CeK2Se4Sn [P2/m, monoclinic] by r2SCAN+rVV10 => energy above hull 43 meV/atom, cohesive energy 3.98 eV/atom, density 4.53 g/cm³, formation energy with spin-orbit coupling -1.425 eV/atom
Ru8Ge [I4/mmm] by SevenNet-l3i5 (machine-learned potential) => volume 14.1 Å³ per atom
SrInP [P4/nmm] by rev-vdW-DF2 => computed band gap 0.00 eV
Mg3P2 (trimagnesium diphosphide) [P42/nmc, tetragonal], at T = 300 K by DFT (r2SCAN) => lattice thermal conductivity 4.9 W/(m K), isotopically pure lattice thermal conductivity 5.0 W/(m K), lattice thermal conductivity in 100 nm grains 3.1 W/(m K), lattice thermal diffusivity 2.9 mm²/s, isochoric heat capacity 1.68 MJ/(m³ K), heat capacity weighted anharmonic linewidth percent of frequency 1.6
Fe2Mo3N [P4132, cubic] by DFT (r2SCAN) => field gradient Vzz (N) -0.04 ×10²¹ V/m²
CeVF6 [C2/m] by r2SCAN+U => electron mass (along b) 7.5 m_e, electron mass (at 2° from c) 13 m_e, electron mass (at 2° from the normal to the bc plane) 29 m_e
Ba7Ir6O19 [C2/m, monoclinic] by DFT (r2SCAN) => energy above hull 1 meV/atom, cohesive energy 5.37 eV/atom, density 8.65 g/cm³, formation energy with spin-orbit coupling -1.919 eV/atom
MnO7P2 [P21, monoclinic], at T = 300 K by r2SCAN+U => frequency below which heat is carried (50%) 76 cm-1, frequency below which heat is carried (90%) 257 cm-1
AsIn3Se6 [P-1, triclinic] by r2SCAN+rVV10 => lattice thermal conductivity along a at 300 K by the Boltzmann equation in r2SCAN 1.33 W/(m K), lattice thermal conductivity along b at 300 K by the Boltzmann equation in r2SCAN 0.87 W/(m K), lattice thermal conductivity along c at 300 K by the Boltzmann equation in r2SCAN 0.63 W/(m K), free path beyond which half of the heat is carried at 300 K by the Boltzmann equation in r2SCAN 11.4 nm, mean lattice thermal conductivity with one isotope of each element at 300 K by the Boltzmann equation in r2SCAN 0.91 W/(m K), share of the heat-carrying phonons' scattering that is by four-phonon collisions at 300 K by the Boltzmann equation in r2SCAN 9.0 %
F6InLa [Fm-3m, cubic], (210)-oriented surface, terminated by F over F, F, LaInF2 and F by DFT (r2SCAN) => filled surface states above valence top 2.00 eV, empty surface states below conduction bottom 0.69 eV, tensile surface stress averaged over directions 1.0 N/m
Ta2Ga3Al3 [P-4m2] by DFT (r2SCAN) => colour CIELAB (L*) 78, colour CIELAB (a*) 1, colour CIELAB (b*) -2, colour CIELAB (C*) 3
Al3Ge2La3Mn [P-62m, hexagonal] by DFT (r2SCAN) => mean Bader charge (La) 1.31 e, mean Bader charge (Mn) -0.72 e, mean Bader charge (Al) 0.08 e, mean Bader charge (Ge) -1.71 e
AlLiSi2Th [I-4m2, tetragonal] by DFT (r2SCAN) => energy of formation -0.50 eV per atom
AlCuSSe [Cc, monoclinic] by DFT (r2SCAN) => electrons per atom (filled shells, Cu 3d) 9.8, band centre from the valence band top (filled shells, Cu 3d) -1.60 eV, electrons per atom (filled shells, Al 3p) 1.6, electrons per atom (filled shells, Se 4p) 4.8, band centre from the valence band top (filled shells, Se 4p) -3.70 eV, electrons per atom (filled shells, S 3p) 4.8
Au2PdZn8 [Imm2, orthorhombic] by DFT (r2SCAN) => field gradient Vzz (Pd) 2.20 ×10²¹ V/m², field gradient's asymmetry (Pd) 0.84, quadrupole coupling size (Pd) 35.2 MHz, highest NQR line (Pd) 9.54 MHz
O4Pd2Y [I41/a, tetragonal] by DFT (r2SCAN) => net moment 0.00 μB per atom